Simulation summary

a-Nb0.62Ti0.23Zr0.15Ox was studied in r2SCAN+rVV10 (remark: a learned potential made the glass; this method failed its lab check; its conductivities tend to be low), where its harmonic Allen-Feldman heat conductivity at 300 K equals 0.882 W/m·K and its thermal diffusivity coefficient at 300 K equals 0.386 mm²/s.
a-TaWOx (Ta:W = 84:16) was studied in r2SCAN+rVV10 (remark: a learned potential made the glass; this method failed its lab check; its conductivities tend to be low), where its harmonic Allen-Feldman heat conductivity at 300 K equals 0.602 W/m·K and its thermal diffusivity coefficient at 300 K equals 0.296 mm²/s.
Within r2SCAN+rVV10, amorphous Si46Mg22Al17Zr15 oxide (remark: a learned potential made the glass; this method failed its lab check; its conductivities tend to be low) is found to have a harmonic Allen-Feldman heat conductivity at 300 K of 0.924 W/m·K and a thermal diffusivity coefficient at 300 K of 0.436 mm²/s.
Within r2SCAN+rVV10, a-Si0.5P0.26B0.24Ox (remark: a learned potential made the glass; the cells have voids; this method failed its lab check; its conductivities tend to be low) is found to have a harmonic Allen-Feldman heat conductivity at 300 K of 0.761 W/m·K and a thermal diffusivity coefficient at 300 K of 0.447 mm²/s.
Within r2SCAN+rVV10, amorphous Sb40Se34Te26 (remark: a learned potential made the glass; this method failed its lab check; its conductivities tend to be low) is found to have a harmonic Allen-Feldman heat conductivity at 300 K of 0.176 W/m·K and a thermal diffusivity coefficient at 300 K of 0.143 mm²/s.
Within r2SCAN+rVV10, a-Ti0.36Ge0.31Hf0.26La0.07Ox (remark: a learned potential made the glass; this method failed its lab check; its conductivities tend to be low) is found to have a harmonic Allen-Feldman heat conductivity at 300 K of 0.774 W/m·K and a thermal diffusivity coefficient at 300 K of 0.325 mm²/s.